Simulation summary

We ran r2SCAN on the B$_\text{Si}$-Cu$_\text{i}$ complex in alpha-quartz SiO$_{2}$ [P3$_{2}$21] (remark: the host may rearrange around B_Si–Cu_i(-2)) and found that its metastable transition level ε(1-/2-) measured from the VBM is 5.30 eV.
When the C$_\text{Al}$-Hf$_\text{Al}$ complex in corundum (Al$_{2}$O$_{3}$) is calculated with r2SCAN (remark: C_Al–Hf_Al(0) has rearranged away from the named sites), the metastable transition level ε(1+/0) measured from the VBM is 3.38 eV and the metastable acceptor ionization energy (0/1-) is 4.93 eV.
When the C$_\text{O}$-v$_\text{O}$ complex in beta-Ga$_{2}$O$_{3}$ [C2/m] is calculated with HSE06 (remark: C_O–v_O(+6) may not be converged; the host may rearrange around C_O–v_O(+6)), the metastable transition level ε(6+/5+) measured from the VBM is 1.84 eV and the metastable transition level ε(6+/5+) measured down from the CBM is 2.34 eV.
We ran HSE06 on Ca on Zr's site next to F on O's site in monoclinic ZrO2 [P21/c] (remark: the host may rearrange around Ca_Zr–F_O(+1)) and found that its metastable transition level ε(1+/0) measured from the VBM is 1.54 eV and its metastable donor ionization energy (1+/0) is 3.67 eV.
When the Ba$_\text{Hf}$-Ca$_\text{Hf}$ complex in monoclinic HfO$_{2}$ is calculated with r2SCAN (remark: the host may rearrange around Ba_Hf–Ca_Hf(-2)), the metastable transition level ε(1-/2-) measured from the VBM is 0.52 eV and the metastable transition level ε(2-/3-) measured from the VBM is 1.45 eV.
When a vacancy of Ge next to interstitial H in alpha-quartz GeO2 [P3121] is calculated with r2SCAN (remark: v_Ge–H_i can rearrange into a lower defect), the metastable transition level ε(1-/2-) measured from the VBM is 3.14 eV.
We ran HSE06 on the As$_\text{Ga}$-As$_\text{Ga}$ complex in ZB GaAs (remark: the host may rearrange around As_Ga–As_Ga(0)) and found that its metastable transition level ε(1+/0) measured from the VBM is 0.68 eV and its metastable donor ionization energy (1+/0) is 0.67 eV.